First-principles data

[optB88-vdW] Ga3In2Bi5 (I-4m2): cell volume (20 atoms) = 717.6 Å³
[DFT (PBEsol)] rhombohedral GaInPSb (R3m, rhombohedral): unit cell volume (hexagonal axes, 12 atoms) = 324.7 Å³
[DFT (PBE)] zinc-blende BiGa: volume of the conventional unit cell = 268.6 Å³, number of formula units Z = 4
[Stillinger-Weber (force field)] Hg3S2Se (Cc): volume of the conventional unit cell (24 atoms) = 626.0 Å³
[r2SCAN meta-GGA] Zn2Mn3Cr3VSbS8 (P31m): volume of the conventional unit cell = 310.9 Å³, number of formula units Z = 1, volume per atom = 17.27 Å³
[MACE-MPA-0 (machine-learned potential)] cubic NbTaNa2O6 (Fm-3m, cubic): unit cell volume = 510.1 Å³, number of formula units Z = 4
[DFT (PBE)] chalcopyrite CuBS2: unit-cell volume = 228.6 Å³, number of formula units Z = 4
[PBE+D3] matlockite-type BaFBr (P4/nmm, tetragonal): volume of the unit cell = 150.0 Å³, number of atoms in the cell = 6
[SCAN+rVV10] tetragonal RhPt2 (I4/mmm, tetragonal): conventional cell volume (6 atoms) = 85.74 Å³
[rev-vdW-DF2] 2H-WS2: cell volume V = 108.3 Å³, number of formula units Z = 2, volume per atom = 18.06 Å³
[r²SCAN+U] orthorhombic CrSr2O4 (Pna2_1, orthorhombic): volume of the conventional unit cell = 416.4 Å³, number of formula units Z = 4
[r2SCAN meta-GGA] tetragonal BiFe2O (I4_1/amd, tetragonal): volume of the unit cell (Z = 4) = 283.7 Å³
[r²SCAN+rVV10] rock-salt RbI (Fm-3m): cell volume V (Z = 4) = 391.8 Å³
[DFT (PBE)] monoclinic Mn3NiZnO8 (Cm, monoclinic): unit cell volume = 267.3 Å³, number of atoms in the cell = 26
[r2SCAN meta-GGA] monoclinic CuRu5V3Ge (Cm, monoclinic): volume of the unit cell = 263.6 Å³, number of formula units Z = 2, volume per atom = 13.18 Å³
[r²SCAN+rVV10] tetragonal SnMnBa (P4/nmm, tetragonal): unit-cell volume = 183.5 Å³, number of formula units Z = 2, volume per atom = 30.58 Å³